Simulation summary

Calculations on CsSr2LaNi8P8 (space group P4mm) with DFT (r2SCAN) yield a unit cell volume of 353.4 Å³ and a number of atoms in the cell of 20.